formula & symmetry & functional & result \\
\hline
EuMo6S8 & P-1 & DFT-r2SCAN & mass density 5.78 g cm⁻³ \\
HfTaSe$_{4}$ & P$\bar{3}$m1 & r²SCAN+D3(BJ) & lattice parameter a 3.621 Å; c-axis length 12.43 Å; mass density 7.947 g cm⁻³; mean nearest-neighbour (NN) spacing 2.627 Å; shortest center-to-vertex distance in the Se coordination polyhedron 2.616 Å; first-shell Se bond distance (max.) 2.637 Å \\